Calculated properties

Task: estimate the r²SCAN + spin-orbit coupling result for Li<sub>2</sub>CuBr<sub>2</sub>Cl (Cmc2<sub>1</sub>).
Answer: spin-orbit-induced spin splitting in the valence band 17 meV, k-linear spin-splitting coefficient of the valence band 0.12 eV Å and spin-splitting energy ΔE (CB) 0.00 meV